{"formula": "calcium iron oxide Ca2FeO4", "sg": "Pbam, #55", "xc": "r²SCAN+U", "density [g/cm³]": 3.97}
{"formula": "amorphous Zr90Al10 oxynitride with 35% N", "xc": "r²SCAN+rVV10", "remark": "a learned potential made the glass", "density [g/cm³]": 5.450, "Young's modulus [GPa]": 149.705, "mean coordination of the cations": 5.969, "mean bond length [Å]": 2.131, "formation energy [eV/atom]": -2.876}
{"formula": "Laves phase CsBi2", "xc": "r²SCAN+rVV10", "density [g/cm³]": 8.00, "cohesive energy [eV/atom]": 2.33, "states at Fermi level [per eV per atom]": 0.43}
{"formula": "antifluorite lithium sulfide", "sg": "Fm-3m, #225", "xc": "r²SCAN", "density [g/cm³]": 1.66, "energy above competing phases [meV/atom]": -789, "cohesive energy [eV/atom]": 3.55, "experiment": "density 1.63 g/cm³ (fluorite, X-ray), cohesive energy 3.59 eV per atom (heats of formation)"}
{"formula": "AuGeTe", "sg": "P3m1", "xc": "r²SCAN+rVV10", "density [g/cm³]": 9.82, "energy above competing phases [meV/atom]": 86, "cohesive energy [eV/atom]": 3.40, "states at Fermi level [per eV per atom]": 0.38}
{"formula": "titanium tantalum selenide TiTa2Se4", "sg": "C2/m, #12", "xc": "r²SCAN+rVV10", "density [g/cm³]": 8.75, "energy above competing phases [meV/atom]": 29, "cohesive energy [eV/atom]": 5.67, "states at Fermi level [per eV per atom]": 0.46}
{"formula": "magnesium vanadium oxide MgVO2", "sg": "Fd-3m, #227", "xc": "r²SCAN", "density [g/cm³]": 4.65, "energy above competing phases [meV/atom]": 25, "cohesive energy [eV/atom]": 5.61}
{"formula": "amorphous SnO2–ZnO–MgO (57 mol% SnO2, 27 mol% ZnO, 16 mol% MgO)", "xc": "r²SCAN+rVV10", "remark": "a learned potential made the glass", "density [g/cm³]": 5.93}
{"formula": "copper cadmium indium selenide CuCd2InSe4", "sg": "Cm, #8", "xc": "r²SCAN", "density [g/cm³]": 5.60, "energy above competing phases [meV/atom]": 29, "cohesive energy [eV/atom]": 2.95}
{"formula": "zirconium nitride Zr5N2", "sg": "C2/c, #15", "xc": "r²SCAN", "density [g/cm³]": 6.62, "energy above competing phases [meV/atom]": 17, "cohesive energy [eV/atom]": 6.60, "states at Fermi level [per eV per atom]": 0.58}
{"formula": "Sb3AsI12Br8Cl24", "sg": "P-1, #2", "xc": "rev-vdW-DF2", "density [g/cm³]": 3.67, "energy above competing phases [meV/atom]": 35}
{"formula": "intermetallic Ir2Au3", "sg": "P2/m, #10", "xc": "r²SCAN", "density [g/cm³]": 20.02, "energy above competing phases [meV/atom]": 40, "cohesive energy [eV/atom]": 4.86, "states at Fermi level [per eV per atom]": 0.52}
{"formula": "Sr2PBr", "sg": "R-3m, #166", "xc": "r²SCAN+rVV10", "density [g/cm³]": 3.79, "energy above competing phases [meV/atom]": -57, "cohesive energy [eV/atom]": 4.06}
{"formula": "palladium platinum silicide Pd2PtSi", "sg": "Fmmm, #69", "xc": "r²SCAN", "density [g/cm³]": 12.5}
{"formula": "intermetallic Sc4Co3Ru", "sg": "Im-3m, #229", "xc": "r²SCAN", "density [g/cm³]": 6.07, "energy above competing phases [meV/atom]": 23, "cohesive energy [eV/atom]": 4.91, "states at Fermi level [per eV per atom]": 0.37}
{"formula": "lanthanum iron antimonide La12Fe6Sb", "sg": "Im-3, #204", "xc": "r²SCAN", "density [g/cm³]": 6.41, "cohesive energy [eV/atom]": 4.08, "states at Fermi level [per eV per atom]": 0.97}